When trigonal Zn8BN (space group P3m1, No. 156) is calculated with GGA-PBEsol, the volume of the unit cell is 137.1 Å³, the number of formula units Z is 1 and the volume per atom is 13.71 Å³. We ran GGA-PBE on monoclinic Ga2Al3 (space group C2/m, No. 12) and found that its unit cell volume is 172.3 Å³, its number of atoms in the cell is 10 and its volume per atom is 17.23 Å³. We ran GGA-PBE on Ge2N2O (space group Imm2) and found that its conventional cell volume is 142.7 Å³ and its number of atoms in the cell is 10. When tetragonal Sc10HfZrAg8 (space group I4/mmm, No. 139) is calculated with PET-MAD-S 1.6 (machine-learned potential), the cell volume is 830.3 Å³, the number of atoms in the cell is 40 and the volume per atom is 20.76 Å³. When orthorhombic MoRu4Ni3 (space group Pmm2, No. 25) is calculated with AM05, the unit cell volume (8 atoms) is 99.59 Å³. When tetragonal niobium pentafluoride (NbF5) (space group P4/n, No. 85) is calculated with HSE06+D3, the unit cell volume (12 atoms) is 173.7 Å³. We ran MACE-MPA-0 (machine-learned potential) on tetragonal CaCuCl4 (space group I4/mcm, No. 140) and found that its cell volume V (24 atoms) is 568.1 Å³ and its volume per atom is 23.67 Å³. When monoclinic PbSnSTe (space group P21/m, No. 11) is calculated with GGA-PBEsol, the cell volume (Z = 2) is 225.8 Å³.